Calculated properties

GaAg2TlSe4 (space group I-4) | r2SCAN+rVV10 | cell volume V (16 atoms): 424.8 Å³ | volume per atom: 26.55 Å³
SnP2S6 (space group R3) | r2SCAN+rVV10 | cell volume V (hexagonal axes, 27 atoms): 610.7 Å³
Rh7Ir (space group Fm-3m) | r²SCAN | cell volume V (Z = 4): 440.7 Å³ | volume per atom: 13.77 Å³
Cu2In2SiS6 (space group Cc) | HSE06 | cell volume V (Z = 4): 931.5 Å³
YGaN2 (space group P-4m2) | AM05 | cell volume V (Z = 1): 58.60 Å³
Cu8Ag (space group P-31m) | EAM (force field) | cell volume V: 113.0 Å³ | number of formula units Z: 1
CoVGe (space group P4/nmm) | PBEsol | cell volume V (6 atoms): 84.73 Å³ | volume per atom: 14.12 Å³
SnNiPtLa (space group R3m) | PBEsol | cell volume V (hexagonal axes, 12 atoms): 250.3 Å³ | volume per atom: 20.86 Å³
Hg5Cu3 (space group P4/mmm) | LDA (remark: doubtful: it relaxed to a cell whose proportions differ from the given one's by over 8%) | cell volume V: 133.3 Å³ | number of atoms in the cell: 8
CrMnCoGe (space group F-43m) | r²SCAN | cell volume V: 202.4 Å³ | number of atoms in the cell: 16 | volume per atom: 12.65 Å³
Sc2Sr2Si2O (space group I4/mmm) | SevenNet-l3i5 (machine-learned potential) | cell volume V (Z = 2): 313.8 Å³
Ti3CsO6 (space group Cmcm) | r²SCAN | cell volume V (40 atoms): 659.2 Å³
TaZr3N (space group Pm-3m) | HISS+SOC | cell volume V (Z = 1): 90.28 Å³
Al5Ag (space group Pmmm) | PET-OMAD-S (machine-learned potential) | cell volume V (Z = 1): 97.40 Å³
ordered AlAs0.75P0.25 (space group P-43m) | r²SCAN | cell volume V: 177.9 Å³ | number of atoms in the cell: 8
GaPdHf2 (space group Fm-3m) | PBEsol | cell volume V (Z = 4): 286.2 Å³